DFT results

We ran r²SCAN on YPd8Au2 (C2/m, #12) and found that its real part of the dielectric function at 633 nm is -6.3 and its ε″(633 nm) is 22.
When Zr2Pt2GeSi (R3m) is calculated with WC (remark: doubtful: it includes the strain energy of another functional's geometry), the enthalpy of formation is -1.04 eV/atom.
When Fe2IrPt (P4/mmm) is calculated with r²SCAN, the mean Bader atomic volume of iron is 9.7 Å3, the mean Bader atomic volume of iridium is 17.2 Å3 and the mean Bader atomic volume of platinum is 17.9 Å3.
We ran GGA-PBEsol on L12 MnPt3 (Pm-3m, #221) and found that its electron-phonon mass enhancement parameter λ of minority-spin carriers is 0.33 and its transport EPC parameter in the minority spin channel is 0.35.